Simulation summary

1. 3R-zirconium(II) chloride: r2SCAN + spin-orbit coupling (remark: The undoped crystal's own electrons and holes change the coefficient by 10 μV/K or more up to 10¹⁸ per cm³ at 900 K, and the second set's often at heavier doping and lower temperature too. Those values hang on the gap, and on giving electrons and holes the same relaxation time. r2SCAN usually makes a gap too narrow. HSE06 gives these bands a gap of 1.36 eV) Sa (undoped, 600 K) 321 μV K⁻¹, Sa (undoped, 900 K) 234 μV K⁻¹, intrinsic Scc(600 K) -1038 μV K⁻¹, intrinsic Scc(900 K) -734 μV K⁻¹
2. Cu2O(AsO4) (space group Pc): r2SCAN meta-GGA maximum sphere-projected spin moment 0.81 μB, avg. spin splitting (VBM − 1 eV to VBM) 0.019 eV, mean spin-splitting energy over the first 1 eV of the unoccupied bands 0.009 eV, altermagnetic stabilisation energy, min E_other − min EAM -13 meV per magnetic atom
3. La2AuAl7 (space group P4mm): r2SCAN meta-GGA (remark: metallic, and in good metals electrons carry most of the heat) electron thermal conductivity ke at 300 K (WF law) 18 W/(m K), Pugh's ductility index (B/G) 1.73, longitudinal sound velocity 5.27 km/s, transverse elastic wave velocity vt 3.01 km/s, Debye velocity 3.34 km/s, Debye temperature θD 360 K, minimal lattice thermal conductivity (k_min) 0.82 W/(m K)
4. LaSb5O12 (space group R-3m), mobile holes (h⁺): r2SCAN + spin-orbit coupling maximum power factor divided by relaxation time at 300 K 20 ×10¹⁰ W/(m K² s), maximum power factor divided by relaxation time at 600 K 32 ×10¹⁰ W/(m K² s), maximum power factor divided by relaxation time at 900 K 36 ×10¹⁰ W/(m K² s)
5. CoRh2Ir (space group I-4m2): r2SCAN meta-GGA unscreened plasma energy of the conduction electrons 6.15 eV, unscreened plasma energy (minimum over polarisation directions) 5.84 eV, localised surface plasmon Q factor (−ε1/ε2) for 633 nm light 0.58, αs (opaque sample) 24 %, visible transmittance T_vis at a film thickness of 10 nm 8 %, spectral width of the indefinite-permittivity range 0.00 eV
6. Li2PdBr6 (space group P-31m): rVV10 (remark: doubtful) hole conductivity effective mass (directional harmonic mean) 2.218 m_e
7. V3MoFe2 (space group P4/mmm): r2SCAN meta-GGA Mo-site Vzz 5.72 ×10²¹ V/m², asymmetry parameter of the electric field gradient at Mo 0.00, absolute value of eQV_zz/h at the molybdenum nucleus 3.04 MHz, max. NQR freq. (Mo) 0.913 MHz, Fe-site Vzz -1.68 ×10²¹ V/m², asymmetry parameter of the electric field gradient at Fe 0.00
8. C4H6ClLiO6 (space group P-1), mobile holes (h⁺): HSE06 + spin-orbit coupling (remark: The holes are so heavy that they may hop rather than move in bands, which the calculation assumes) Seebeck coefficient α for a doping density of 1e+18/cm³ at 900 K 869 μV K⁻¹, Seebeck coefficient α for a doping density of 1e+19/cm³ at 900 K 671 μV K⁻¹, Seebeck coefficient α for a doping density of 1e+20/cm³ at 900 K 472 μV K⁻¹, Seebeck coefficient α for a doping density of 1e+21/cm³ at 900 K 273 μV K⁻¹
9. RhCu5 (space group R32), neutral Rh vacancy, 24-atom simulation cell, Cu-rich chemical potentials: r2SCAN meta-GGA formation enthalpy 1.22 eV
10. Ti2GeO (space group R3m): MACE-MPA-0 (machine-learned potential) (remark: doubtful: it relaxed to a cell whose proportions differ from the given one's by over 8%; without LO-TO splitting) highest Γ-point phonon frequency 341 1/cm
11. Cd4Hg2SeTe5 (space group Cm): DFT (PBEsol) ΔEf -0.31 eV atom⁻¹
12. RhPtAuIn (space group Pmmm): r2SCAN meta-GGA colour parameter L* 80, CIE 1976 a* coordinate 1, b* value 5, C* 5